Calculations on Cd4TeS3 (I-42m) with r2SCAN+rVV10 yield a density of 5.15 g/cm³, an energy above competing phases of 23 meV/atom and a cohesive energy of 2.83 eV/atom. With r²SCAN, we obtain for Al<sub>6</sub>Ge<sub>8</sub>OSr<sub>13</sub> (C2/m, monoclinic) a field gradient Vzz (O) of 4.23 ×10²¹ V/m², a field gradient's asymmetry (O) of 0.70, a quadrupole coupling size (O) of 2.62 MHz and a highest NQR line (O) of 0.728 MHz. With r²SCAN, we obtain for dolomite-type B<sub>2</sub>O<sub>6</sub>SnSr (R-3, rhombohedral) a rms displacement at 298 K (O, c) of 0.106 Å and a rms displacement at 298 K (O, perpendicular to c) of 0.083 Å. Calculations on Ca2YMg2 (Cmmm) with r²SCAN yield a field gradient Vzz (Ca) of 0.60 ×10²¹ V/m², a field gradient's asymmetry (Ca) of 0.00, a quadrupole coupling size (Ca) of 0.588 MHz, a highest NQR line (Ca) of 0.126 MHz, a field gradient Vzz (Y) of 3.07 ×10²¹ V/m² and a field gradient's asymmetry (Y) of 0.17. Calculations on Co<sub>6</sub>ScTi<sub>5</sub> (Immm, orthorhombic) with r²SCAN yield an energy of formation of -0.42 eV per atom. Calculations on ordered Mg<sub>0.25</sub>Cd<sub>0.5</sub>Zn<sub>0.25</sub>Te (I-4, tetragonal) with the study of doping limits (r2SCAN+rVV10, against HSE06's band edges) yield a n-type doping limit below the conduction-band bottom of 0.10 eV and a p-type doping limit above the valence-band top of -0.04 eV. Calculations on F<sub>6</sub>FeRa (C2/m, monoclinic) with r2SCAN+U yield a distance to the next valence band of its spin of 1.15 eV and a distance to the valence top of the other spin of 0.95 eV. With r²SCAN, we obtain for orthorhombic ruthenium diboride(001) surface (outermost layer Ru, subsurface 2 B) a tensile surface stress averaged over directions of 1.8 N/m. With GAM, we obtain for Co<sub>4</sub>HfSc<sub>3</sub> (Pmmm, orthorhombic) (FM) a net moment of 0.18 μB per atom. With r2SCAN+rVV10, we obtain for Rb2CeCl4F2 (C2/m) an electrons per atom (filled shells, Cl 3p) of 5.5, a band centre from the valence band top (filled shells, Cl 3p) of -0.90 eV, an electrons per atom (filled shells, F 2p) of 5.4 and a band centre from the valence band top (filled shells, F 2p) of -2.81 eV. Calculations on InAl4As4Sb (I-4m2) with HSE yield a calculated band gap of 1.66 eV. Calculations on ε-FeSi (P213) (+1% biaxial strain in the (001) plane) with r²SCAN yield a lowest optical phonon at the zone centre (negative if imaginary) of 225.2 cm⁻¹, a mean lattice thermal conductivity at 300 K of 24.82 W/(m K) and a mean lattice thermal conductivity at 300 K with a single isotope of each element of 25.48 W/(m K). In the lab, unstrained FeSi (P213) shows a thermal conductivity of 10 W/(m K) (298 K). With r²SCAN, we obtain for AgAu<sub>3</sub>Y<sub>2</sub> (P4mm, tetragonal) a states at Fermi level with spin-orbit coupling of 0.35 per eV per atom. Calculations on BaNbO<sub>3</sub> (P6<sub>3</sub>/mmc, hexagonal) with SevenNet-l3i5 (machine-learned potential) yield a shear modulus (Hill average) of 56.47 GPa, a Young's modulus (Hill average) of 148.9 GPa, an elastic constant C11 of 211.9 GPa, an elastic constant C12 of 95.79 GPa, an elastic constant C13 of 102.9 GPa and an elastic constant C33 of 203.9 GPa. Calculations on Cd<sub>2</sub>Cs<sub>2</sub>SeTe<sub>2</sub> (C2/m, monoclinic) with r2SCAN+rVV10 yield a field gradient Vzz (Cs) of 6.87 ×10²¹ V/m², a field gradient's asymmetry (Cs) of 0.39, a quadrupole coupling size (Cs) of 0.570 MHz, a highest NQR line (Cs) of 0.120 MHz, a field gradient Vzz (Cd) of 3.25 ×10²¹ V/m² and a field gradient's asymmetry (Cd) of 0.87. With LDA, we obtain for Ru3Co2 (I4/mmm) (-2.4% uniaxial strain along [001]) an energy relative to the unstrained cell of 6.427 meV/atom and a uniaxial stress, positive in tension of -6.996 GPa. With SCAN, we obtain for O<sub>6</sub>Ti<sub>2</sub>W (P-31m, trigonal) an energy of formation of -2.84 eV per atom. Calculations on Sb substituting for Pb (9-fold site) in Sr5Pb3F (Fmmm) (1 in 12) with HSE12s yield a density of states within about 0.4 eV of the Fermi level of 0.450 states/eV per atom. With GGA-PBEsol, we obtain for nickel digermanide (Pnnm, orthorhombic) an energy of formation of -0.20 eV per atom. Calculations on Ag<sub>2</sub>FeGeSe<sub>4</sub>(010) surface (Pmn2<sub>1</sub>, orthorhombic) (outermost layer Ag<sub>2</sub>Se<sub>2</sub>, subsurface FeGeSe) with r²SCAN yield an outer atoms move out from slab middle (Se) of 0.15 Å and an outer atoms move out from slab middle (Ag) of -0.64 Å. With r²SCAN, we obtain for VNi9Sn2 (P4/mmm) a mean Bader basin volume (V) of 9.2 Å³, a mean Bader basin volume (Ni) of 11.7 Å³ and a mean Bader basin volume (Sn) of 14.8 Å³. Calculations on AlFe<sub>3</sub>Mn (P2<sub>1</sub>/c, monoclinic) with r2SCAN+DMFT at 600 K with a fixed double counting, paramagnetic yield a paramagnet's gap by DMFT of 0.0 eV, a largest instantaneous local moment along one axis by DMFT of 3.00 μB and a paramagnet's largest lasting local moment along one axis by DMFT of 2.51 μB. With GGA-PBEsol, we obtain for CMo<sub>2</sub>NTi<sub>2</sub> (Imm2, orthorhombic) a density of states within about 0.2 eV of the Fermi level of 0.839 states/eV per atom. With r²SCAN, we obtain for Al<sub>4</sub>La<sub>3</sub>Pd<sub>4</sub> (Immm, orthorhombic) an elastic constant (C44) of 22.1 GPa, an elastic constant (C55) of 11.3 GPa and an elastic constant (C66) of 62.7 GPa. With r²SCAN, we obtain for Y2Al2SnSi (Amm2) a colour CIELAB (L*) of 78, a colour CIELAB (a*) of -1, a colour CIELAB (b*) of 1 and a colour CIELAB (C*) of 2. With r2SCAN+rVV10, we obtain for Cs2HfSeS2 (Cmcm) a volume of 33.6 Å³ per atom. Calculations on calcium metavanadate (C2/m, monoclinic) (+1% uniaxial strain parallel to [001]) with GGA-PBEsol yield a calculated smallest direct gap of 2.875 eV. With r²SCAN, we obtain for BNi<sub>4</sub>Tm (P6/mmm, hexagonal) a plasma frequency of 3.72 eV, a rms Fermi velocity of 4.13 ×10⁵ m/s, a resistivity times mean free path of 15.4 ×10⁻¹⁶ Ω m², a lowest plasma frequency of 2.89 eV, a highest plasma frequency of 4.99 eV and a resistivity times mean free path along best axis of 9.01 ×10⁻¹⁶ Ω m². Calculations on La<sub>3</sub>Sb<sub>2</sub>Se (Fddd, orthorhombic) with r2SCAN+rVV10 yield a states at Fermi level with spin-orbit coupling of 0.34 per eV per atom. Calculations on In on Ga's site next to interstitial Be in wurtzite GaN (P63mc) with HSE yield a binding energy (positive if they attract) (In_Ga(0) + Be_i(+2) → In_Ga–Be_i(+2)) of 0.30 eV. With r2SCAN shifted to the HSE06 gap, we obtain for F<sub>4</sub>LiPbTl (P2<sub>1</sub>/m, monoclinic) a refractive index at long wavelengths of 1.78, an electronic permittivity of 3.16, a refractive index at 589 nm of 1.81, a birefringence at long wavelengths of 0.037, a birefringence at 589 nm of 0.046 and a Abbe number of 29. With r²SCAN, we obtain for CuRuZn<sub>2</sub> (Fm-3m, cubic) a volume of 12.9 Å³ per atom.